Simulation summary

[r2SCAN+rVV10 with HSE06 band edges] NiSb2(010) [Pnnm]/Ag2MoO4(110) [Fd-3m] (remark: this method failed a lab check: a barrier's change between two metals on one substrate): n-SBH = 1.78 eV, p-SBH = 1.72 eV
[r2SCAN+rVV10 with HSE06 band edges] SnGeTe2 [R3m], In on Sn's site: (0/-1) charge transition level above the VBM = 0.01 eV, (0/-1) charge transition level below the CBM = 0.27 eV